First-principles data

Compound  Symmetry  Functional  Remark  Result
monoclinic tungsten trioxide  P2$_1$/c, #14  HSE06  -  cell volume V 439.9 Å³; number of formula units Z 8
RaSnS$_3$  P6$_3$/mmc, #194  r2SCAN+rVV10  -  volume of the unit cell 263.7 Å³; number of formula units Z 2
Ni$_3$Al$_2$Si  P$\bar{3}$m1, #164  PBEsol  -  unit cell volume 68.16 Å³; number of formula units Z 1; volume per atom 11.36 Å³
NbNi$_2$Si$_3$  P$\bar{4}$m2, #115  SevenNet-l3i5 (machine-learned potential)  -  unit cell volume 85.20 Å³; number of atoms in the cell 6
LuSH  P$\bar{6}$m2, #187  PBEsol  -  volume of the conventional unit cell (3 atoms) 40.47 Å³
AmCmO$_3$  P3m1, #156  r²SCAN  -  volume of the conventional unit cell (5 atoms) 74.55 Å³
NiAgRu2  P4mm  SevenNet-0 (machine-learned potential)  -  unit cell volume (Z = 1) 56.49 Å³; volume per atom 14.12 Å³
LiScCl$_4$  P2/m, #10  PET-OMAD-S+D3(BJ) (machine-learned potential)  -  cell volume V (6 atoms) 125.9 Å³
GeGaF$_5$  C2/c, #15  SevenNet-0 (machine-learned potential)  doubtful: it relaxed to a cell whose proportions differ from the given one's by over 8%  unit cell volume 416.3 Å³; number of formula units Z 4
Ca2Zn2In  Immm  r²SCAN  -  volume of the conventional unit cell 241.7 Å³; number of atoms in the cell 10; volume per atom 24.17 Å³
In$_6$PAs$_3$Sb$_2$  Cm, #8  r2SCAN+D3(BJ)-ATM  -  volume of the unit cell (Z = 2) 595.0 Å³
TiRu$_2$MoN$_4$  P3m1, #156  PBEsol  -  unit cell volume 78.40 Å³; number of formula units Z 1; volume per atom 9.799 Å³
Ti$_3$Ga$_2$  R$\bar{3}$m, #166  r²SCAN  -  unit cell volume (hexagonal axes, Z = 3) 240.9 Å³
Ge$_4$SeTe$_3$  Cmmm, #65  PET-MAD-S 1.6 (machine-learned potential)  -  unit cell volume 409.7 Å³; number of atoms in the cell 16
MnNi$_5$  Cmmm, #65  SOGGA  -  cell volume V 126.8 Å³; number of atoms in the cell 12
rock-salt titanium nitride  Fm$\bar{3}$m, #225  MEAM (force field)  -  unit cell volume (Z = 4) 76.33 Å³
wurtzite InP  P63mc  PBE  -  volume of the conventional unit cell (4 atoms) 105.8 Å³; volume per atom 26.44 Å³
TaCo$_2$Al  P4/mmm, #123  r²SCAN  -  conventional cell volume (Z = 1) 50.28 Å³
RbKSc2S4  P-6m2  PET-OMAD-S (machine-learned potential)  -  cell volume 182.7 Å³; number of formula units Z 1
CsMn$_2$AsS  I4mm, #107  r2SCAN+rVV10  -  unit cell volume 248.0 Å³; number of formula units Z 2
SnGeSi$_2$O$_8$  P1, #1  LDA  -  conventional cell volume (12 atoms) 164.6 Å³
zinc-blende TiC  F-43m  CHGNet 0.3.0 (machine-learned potential)  -  volume of the unit cell (8 atoms) 104.2 Å³
Pd3Pt2Zn3  Immm  r²SCAN  -  volume of the conventional unit cell (Z = 2) 230.9 Å³; volume per atom 14.43 Å³
Ru$_5$Si  P2/m, #10  PBEsol  -  unit cell volume (6 atoms) 79.61 Å³
Hg$_3$Cd$_4$Te$_6$I$_2$  P3m1, #156  r²SCAN  -  volume of the conventional unit cell 1101 Å³; number of formula units Z 2
Mg7Cd  P-6m2  OFR2  -  unit cell volume (8 atoms) 171.1 Å³
BaHN  I4mm, #107  PBEsol  -  cell volume (Z = 2) 100.8 Å³
Ti$_6$MoCu  Pmmm, #47  PBEsol  -  conventional cell volume (8 atoms) 124.7 Å³
cubic hafnium(IV) nitride  I$\bar{4}$3d, #220  PBE  -  unit-cell volume 305.5 Å³; number of atoms in the cell 28; volume per atom 10.91 Å³
BaCaTi$_2$O$_6$  Amm2, #38  PET-OMat-S+D3(BJ) (machine-learned potential)  -  cell volume 256.3 Å³; number of formula units Z 2; volume per atom 12.81 Å³
LaScP  I4/mmm, #139  PBEsol  -  volume of the conventional unit cell 270.9 Å³; number of atoms in the cell 12
MnFe$_2$Co$_3$  P$\bar{3}$m1, #164  r²SCAN  -  volume of the unit cell 68.94 Å³; number of formula units Z 1